DFT results

tetragonal NiTa4Ge [P4/mcc, tetragonal] was studied in DFT-r2SCAN, where its tantalum electric field gradient (Vzz) equals 12.4 ×10²¹ V/m², its asymmetry parameter of the electric field gradient at Ta equals 0.15, its magnitude of e²qQ/h at the Ta site equals 952 MHz, its highest nuclear quadrupole resonance frequency of tantalum equals 203 MHz, its nickel electric field gradient (Vzz) equals 7.67 ×10²¹ V/m² and its asymmetry parameter of the electric field gradient at Ni equals 0.00. cubic Co4Ag3SrO12 [Im-3, cubic] was studied in r²SCAN+U, where its silver electric field gradient (Vzz) equals -8.02 ×10²¹ V/m², its asymmetry parameter of the electric field gradient at Ag equals 0.34, its strontium electric field gradient (Vzz) equals 0.00 ×10²¹ V/m², its cobalt electric field gradient (Vzz) equals 10.5 ×10²¹ V/m², its asymmetry parameter of the electric field gradient at Co equals 0.00 and its magnitude of e²qQ/h at the Co site equals 106 MHz. orthorhombic K5AsS4Br2 [Amm2, orthorhombic] was studied in r²SCAN+rVV10, where its arsenic electric field gradient (Vzz) equals 1.36 ×10²¹ V/m², its asymmetry parameter of the electric field gradient at As equals 0.23, its magnitude of e²qQ/h at the As site equals 10.2 MHz, its highest nuclear quadrupole resonance frequency of arsenic equals 5.16 MHz, its bromine electric field gradient (Vzz) equals -5.43 ×10²¹ V/m² and its asymmetry parameter of the electric field gradient at Br equals 0.06. Within DFT-r2SCAN, GdFe2Ge2 [I4/mmm] is found to have a germanium electric field gradient (Vzz) of 7.40 ×10²¹ V/m², an asymmetry parameter of the electric field gradient at Ge of 0.00, a magnitude of e²qQ/h at the Ge site of 35.1 MHz and a highest nuclear quadrupole resonance frequency of germanium of 5.85 MHz.